Calculated properties

Task: estimate the DFT-PBEsol result for Ta3Pd (Pm-3n).
Answer: unit cell volume 135.4 Å³ and number of formula units Z 2

Task: estimate the DFT-r2SCAN result for AgPS (Pnma).
Answer: conventional cell volume (Z = 4) 248.5 Å³

Q: What does DFT-r2SCAN give for orthorhombic ScMoGe (Pnma, orthorhombic)?
A: The volume of the unit cell (12 atoms) is 209.6 Å³.

Task: estimate the SCAN+rVV10 result for cubic Li6OSI2 (Fm-3m, cubic).
Answer: unit cell volume 676.3 Å³ and number of formula units Z 4